Simulation summary

According to PBE0, Cr8Hf7MoF48 (space group I4/mmm) (remark: the magnetic order is undecided) has a net magnetic moment μ of 0.2 Bohr magnetons per atom. At the DFT (r2SCAN) level, η-carbide-type Ir2Ti4O shows an intraband plasma frequency of 1.92 eV, a r.m.s. Fermi speed of 1.57 ×10⁵ m/s, a product of resistivity and mean free path of 24.6 ×10⁻¹⁶ Ω m² and a current spin polarisation P of 10 %. At the hybrid DFT (HSE06) level, a vacancy–H defect pair (V(Si)–H(i)) in low quartz (SiO2) shows a binding energy (positive if bound) for E_F at the VBM of 1.84 eV and a binding energy (positive if bound) for neutral defects of 5.06 eV. According to DFT (r2SCAN), intermetallic Ru2RhAl3 (space group Cmmm) (remark: metallic, and in good metals electrons carry most of the heat) has a κ_el at room temperature from the Wiedemann–Franz relation of 91 W/mK, a B/G of 1.80, a speed of sound (longitudinal) of 6.87 km/s, a shear-wave speed c_s of 3.89 km/s, an average elastic wave velocity v_m of 4.32 km/s, a θ_Debye of 544 K and a κ_min of 1.5 W/mK. At the DFT (r2SCAN) level, YSi2N3 (space group Ima2) shows a calculated density of 4.07 g/cm³, a decomposition energy (negative if stable) of 76 meV/atom and an energy of cohesion of 6.01 eV atom⁻¹. According to DFT (r2SCAN), the (0001) surface of Sc3O (space group P63/mcm) (ending in half a plane of O over 3 Sc) has a surface energy of 1.5 J/m2. At the DFT (r2SCAN) level, Cd6SSe5 (space group P3m1) shows a lowest q = 0 optical phonon frequency ν_opt (minus sign if imaginary) of 21.79 cm⁻¹, a direction-averaged lattice contribution to the thermal conductivity at room temperature of 6.353 W/mK, a phonon thermal conductivity perpendicular to the c-axis at room temperature of 6.757 W/mK and an average lattice thermal conductivity of the isotopically pure crystal at room temperature of 6.479 W/mK. According to r2SCAN shifted to the HSE06 gap, AsP2O7 (space group P1) has a refractive index in the long-wavelength limit of 1.72, an ε_∞ of 2.95, a 589 nm refractive index of 1.74, a zero-frequency electronic birefringence Δn(0) of 0.033, a birefringence at 589 nm of 0.036 and an Abbe number of 39. According to rigid-ion Morse (force field), SrZnO2 (strontium zinc oxide) (space group R-3m) (remark: doubtful: it relaxed to a cell whose proportions differ from the given one's by over 8%) has a C11 of 54.08 GPa, a C12 of 22.18 GPa, a C13 of 34.88 GPa, a C33 of 205.2 GPa and a C44 of -36.29 GPa. At the r2SCAN+rVV10 level, Ag4Sn3Se8 (silver tin selenide) (space group R-3m) shows a vibrational contribution to the free energy at 50 K of 20 meV/atom, a vibrational contribution to the free energy at 100 K of 13 meV/atom, a vibrational contribution to the free energy at 200 K of -14 meV/atom, a vibrational contribution to the free energy at 298 K of -54 meV/atom, a vibrational contribution to the free energy at 600 K of -219 meV/atom and a vibrational contribution to the free energy at 1000 K of -497 meV/atom. According to r2SCAN+D3(BJ), a nanosheet of PtSe2 (platinum selenide) (space group R-3m) (2-layer stack) has an energy of cleavage of 0.4 J/m2. At the HSE06 + spin-orbit coupling level, holes in Hf2Ba3O5S2 (space group I4/mmm) shows a S (300 K, doping 1e+18 cm⁻³) of 663 μV/K, a S (300 K, doping 1e+19 cm⁻³) of 467 μV/K, a S (300 K, doping 1e+20 cm⁻³) of 283 μV/K and a S (300 K, doping 1e+21 cm⁻³) of 121 μV/K.